First-principles data

r²SCAN+D3(BJ) gives Ca₃Ga₃Si₂TaO₁₄ in P321 a unit cell volume (Z = 1) of 280.0 Å³ and a volume per atom of 12.18 Å³.
DFT-LDA predicts that InGaSc₂N₄ in R3m has a cell volume V (hexagonal axes) of 323.4 Å³ and a number of atoms in the cell of 24.